With r²SCAN, we obtain for NbCo2P [Pnma] a formation energy relative to the convex hull of 99 meV/atom, an E_coh of 5.38 eV atom⁻¹, a N(EF) of 0.53 per eV per atom, a Sommerfeld parameter γ from the bare DOS at EF of 5.04 mJ/(mol K²) and a crystal density of 8.29 g/cm^3.
Calculations on IrZn₂ [I4/mmm] with r²SCAN yield a formation energy relative to the convex hull of 68 meV/atom, an E_coh of 3.58 eV atom⁻¹, a N(EF) of 0.23 per eV per atom, a Sommerfeld parameter γ from the bare DOS at EF of 1.62 mJ/(mol K²), a crystal density of 13.15 g/cm^3 and an E_form (SOC) of -0.210 eV atom⁻¹.
Calculations on Sn-alloyed Pd₃Pb (Sn site fraction 1/5 on the Pb sublattice) with r²SCAN yield a reaction volume change ΔV/V0 (elements → compound) of -11.2 %, an enthalpy of formation of -0.369 eV/atom and an E_hull (compound itself excluded from the hull) of 0.00076 eV/atom.
With r²SCAN, we obtain for Cu₃AlSe₄ [I4̄2m] a formation energy relative to the convex hull of 3 meV/atom, an E_coh of 3.65 eV atom⁻¹, a N(EF) of 0.76 per eV per atom, a Sommerfeld parameter γ from the bare DOS at EF of 14.32 mJ/(mol K²) and a crystal density of 5.28 g/cm^3.
Calculations on LaFeGa2 [Cmmm] with r²SCAN yield a formation energy relative to the convex hull of 163 meV/atom, an E_coh of 4.02 eV atom⁻¹, a N(EF) of 0.36 per eV per atom, a Sommerfeld parameter γ from the bare DOS at EF of 3.36 mJ/(mol K²) and a crystal density of 6.61 g/cm^3.
With r2SCAN+rVV10, harmonic, at constant volume, we obtain for Cs₂AgAu [Fm3̄m] (element: Ag) a molar heat capacity at constant volume at 298 K (harmonic, r²SCAN) of 99.2 J/(mol K).
With PBEsol, we obtain for ZrNiSi [Pnma] a lowest optical phonon frequency at Γ (imaginary shown as negative) of 143.1 cm⁻¹, a directionally averaged linear coefficient of thermal expansion (CTE) at 300 K of 7.982 ppm/K, a Grüneisen γ(300 K) of 1.647, an isobaric heat capacity at 300 K of 68.22 J/(mol K) and a S(298.15 K) of 77.04 J/(mol K).
With r²SCAN, we obtain for MnPd₃Pt₃ [R3̄] a formation energy relative to the convex hull of 35 meV/atom, an E_coh of 4.91 eV atom⁻¹, a N(EF) of 1.16 per eV per atom, a Sommerfeld parameter γ from the bare DOS at EF of 19.18 mJ/(mol K²), a crystal density of 15.17 g/cm^3 and an E_form (SOC) of -0.255 eV atom⁻¹.
Calculations on Sc₂TiN₃ [Cmmm] with PBEsol+DMFT yield an electronic specific-heat coefficient γ of 3.384 mJ/(mol K²).
Calculations on KLiZnO₂ [C2/m] with r²SCAN yield a vibrational entropy S_vib at T = 50 K of 7.5 J/(mol K), a vibrational entropy S_vib at T = 100 K of 30.0 J/(mol K), a vibrational entropy S_vib at T = 200 K of 75.0 J/(mol K), a vibrational entropy S_vib at T = 298 K of 112.0 J/(mol K), a vibrational entropy S_vib at T = 600 K of 189.5 J/(mol K) and a vibrational entropy S_vib at T = 1000 K of 251.0 J/(mol K).
Calculations on NiAu₂F₈ [P2₁/c] with r2SCAN+U yield a vibrational entropy S_vib at T = 50 K of 35 J/(mol K), a vibrational entropy S_vib at T = 100 K of 97 J/(mol K), a vibrational entropy S_vib at T = 200 K of 206 J/(mol K), a vibrational entropy S_vib at T = 298 K of 290 J/(mol K), a vibrational entropy S_vib at T = 600 K of 462 J/(mol K) and a vibrational entropy S_vib at T = 1000 K of 597 J/(mol K).
With PBEsol+DMFT, we obtain for MoRu [Pm3̄m] an electronic specific-heat coefficient γ of 15.210 mJ/(mol K²).
Calculations on SrPd2P4 [Fddd] with r²SCAN yield a formation energy relative to the convex hull of 39 meV/atom, an E_coh of 4.07 eV atom⁻¹, a N(EF) of 0.36 per eV per atom, a Sommerfeld parameter γ from the bare DOS at EF of 5.88 mJ/(mol K²) and a crystal density of 5.32 g/cm^3.
Calculations on Co5Pt [Cmmm] with r2SCAN, harmonic yield an upper-to-lower edge frequency ratio of the lowest phonon band gap (r2SCAN, 1 if no gap) of 1, a r2SCAN ZPE of 34.4 meV/atom and an entropy of lattice vibrations at 298 K at the r2SCAN level of 179.4 J/(mol K).
Calculations on NiPdCuAu [I4̄m2] with r²SCAN yield a formation energy relative to the convex hull of 80 meV/atom, an E_coh of 4.04 eV atom⁻¹, a N(EF) of 0.62 per eV per atom, a Sommerfeld parameter γ from the bare DOS at EF of 5.84 mJ/(mol K²), a crystal density of 12.89 g/cm^3 and an E_form (SOC) of -0.035 eV atom⁻¹.
Calculations on Ti2PdAu2 [C2/m] with r²SCAN yield a formation energy relative to the convex hull of 42 meV/atom, an E_coh of 4.59 eV atom⁻¹, a N(EF) of 0.50 per eV per atom, a Sommerfeld parameter γ from the bare DOS at EF of 5.85 mJ/(mol K²), a crystal density of 12.06 g/cm^3 and an E_form (SOC) of -0.553 eV atom⁻¹.
With PBEsol, we obtain for RuAl [P4/mmm] a directionally averaged linear coefficient of thermal expansion (CTE) at 300 K of 7.848 ppm/K, a Grüneisen γ(300 K) of 1.822, an isobaric heat capacity at 300 K of 45.88 J/(mol K) and a S(298.15 K) of 51.00 J/(mol K).
Calculations on LiAgAl [P3m1] with r²SCAN yield a formation energy relative to the convex hull of 7 meV/atom, an E_coh of 2.90 eV atom⁻¹, a N(EF) of 0.21 per eV per atom, a Sommerfeld parameter γ from the bare DOS at EF of 1.50 mJ/(mol K²) and a crystal density of 5.08 g/cm^3.
With r²SCAN, we obtain for amorphous Fe₆₀Co₂₇Ta₇B₆ alloy (at.%) (remark: a learned potential made the glass) a vibrational entropy at 300 K of 3.46 k_B per atom and a zero-point vibrational energy of 39.4 meV/atom.
With r²SCAN, we obtain for BaZnIn [P6̄m2] a formation energy relative to the convex hull of 65 meV/atom, an E_coh of 2.37 eV atom⁻¹, a N(EF) of 0.48 per eV per atom, a Sommerfeld parameter γ from the bare DOS at EF of 3.39 mJ/(mol K²) and a crystal density of 5.62 g/cm^3.
Calculations on ZrNi₄Ir [F4̄3m] with r²SCAN yield a formation energy relative to the convex hull of 0.0 meV/atom, an E_coh of 5.63 eV atom⁻¹, a N(EF) of 0.69 per eV per atom, a Sommerfeld parameter γ from the bare DOS at EF of 9.72 mJ/(mol K²), a crystal density of 11.41 g/cm^3 and an E_form (SOC) of -0.393 eV atom⁻¹.
Calculations on La₆RuAg₂ [P2₁/c] with r²SCAN yield a formation energy relative to the convex hull of 42 meV/atom, an E_coh of 4.17 eV atom⁻¹, a N(EF) of 0.94 per eV per atom, a Sommerfeld parameter γ from the bare DOS at EF of 19.89 mJ/(mol K²) and a crystal density of 6.84 g/cm^3.
Calculations on AuZn₂Ga [P2₁/m] with r²SCAN yield a formation energy relative to the convex hull of 80 meV/atom, an E_coh of 2.40 eV atom⁻¹, a N(EF) of 0.25 per eV per atom, a Sommerfeld parameter γ from the bare DOS at EF of 2.32 mJ/(mol K²), a crystal density of 9.93 g/cm^3 and an E_form (SOC) of -0.107 eV atom⁻¹.
With r²SCAN, we obtain for PrZnGa [P63/mmc] a formation energy relative to the convex hull of 17 meV/atom, a N(EF) of 0.38 per eV per atom, a Sommerfeld parameter γ from the bare DOS at EF of 2.73 mJ/(mol K²) and a crystal density of 6.81 g/cm^3.